Computed values

UO2Br (Cmcm) by r2SCAN+rVV10 -> energy above hull (E_hull) 0.0 meV per atom, cohesive energy (E_coh) 6.24 eV/atom, ρ_calc 7.00 g/cm3, DFT+SOC formation energy -2.981 eV/atom
Mg4HgAl2Te4Se4 (I-4m2) by r2SCAN+rVV10 -> mean atomic volume 30 Å³ per atom
In2SiClF5 (I4mm) by r2SCAN meta-GGA -> mean atomic volume 19 Å³ per atom
MgVSi2O6 (C2/c), at 600 K by r2SCAN+U -> third- to second-order force ratio F3/F2 in percent at classical thermal displacements 18, Γ_4ph as a percentage of Γ_total for heat-carrying phonons 15, percent of lattice heat conduction due to interband phonon tunneling 19
YTiPt4Al2 (P-6m2) by HSE06 hybrid DFT -> electronic DOS in a window of about ±0.2 eV centered on the Fermi energy 0.543 states/eV per atom
Cs2ThCl8 (C2/m) by r2SCAN+rVV10 -> Cs 5p PDOS per atom integrated over occupied states 6.0, barycentre of the filled part of the Cs 5p band referenced to the valence band edge Ev -6.19 eV, Th 6d PDOS per atom integrated over occupied states 2.0, Th 5f PDOS per atom integrated over occupied states 0.6, barycentre of the filled part of the Th 5f band referenced to the valence band edge Ev -0.98 eV, Cl 3p PDOS per atom integrated over occupied states 5.4
Ti4SnBiN2 (P-6m2) by r2SCAN meta-GGA -> spectral width of the indefinite-permittivity range 0.00 eV, average interband contribution to Im(ε) in the 800–2500 nm range 35
CrPS3 (Pnma) by r2SCAN+rVV10 -> energy above hull (E_hull) 95 meV per atom, cohesive energy (E_coh) 3.87 eV/atom, ρ_calc 3.05 g/cm3
film of BiOCl(001) [P4/nmm] on SrTiO3(100) [Pm-3m] by r2SCAN+rVV10 -> interfacial work of separation 0.570 J/m^2, shortest film–substrate distance 2.70 Å, potential step due to the interface dipole -0.814 eV
Zr4InBiN2 (P-6m2) by r2SCAN meta-GGA -> real permittivity ε′ at 633 nm -2.1, absorptive part ε2 of the complex permittivity for 633 nm light 26
AgAuS4 (P2/c), (010) surface plane, terminated by Ag over 2 S, from the bulk band edges by HSE06 hybrid DFT -> E_vac − E_CBM 4.3 eV
cubic Y2O3 (Ia-3), F on O's site by HSE06 hybrid DFT -> metastable donor level (+1/0) above Ev 5.08 eV, metastable donor level (+1/0) below Ec 0.58 eV, metastable acceptor level (0/-1) above Ev 5.09 eV, metastable acceptor level (0/-1) below Ec 0.57 eV
Ta–Ti–Nb–Si–O glass (16 at.% Ta, 8.4 at.% Ti, 3.3 at.% Nb, 2.4 at.% Si and 69.9 at.% O) by r2SCAN with HSE06's shift (remark: a learned potential made the glass) -> computed optical band gap (Tauc) 4.241 eV, index of refraction at 633 nm 2.143
Na3ScI4Br2 (C2) by r2SCAN+rVV10 -> energy above hull (E_hull) 25 meV per atom, cohesive energy (E_coh) 3.21 eV/atom, ρ_calc 3.84 g/cm3, DFT+SOC formation energy -1.559 eV/atom
BaCaGaGeN (P21/m) by r2SCAN meta-GGA -> absolute value of the nuclear quadrupole coupling constant of calcium 2.90 MHz, frequency of the uppermost Ca NQR line 0.585 MHz, Vzz at the Ga nucleus 16.5 ×10²¹ V/m², Ga quadrupolar asymmetry parameter ηQ 0.46, absolute value of the nuclear quadrupole coupling constant of gallium 68.4 MHz, frequency of the uppermost Ga NQR line 35.4 MHz
Sc3Cu2Zn9 (Immm) by r2SCAN meta-GGA (remark: metallic, and in good metals electrons carry most of the heat) -> B/G 2.66, P-wave velocity VP 4.74 km s⁻¹, transverse speed of sound 2.37 km s⁻¹, average sound velocity 2.66 km s⁻¹, Debye temperature 317 K, glass limit of κ_lat 0.85 W/mK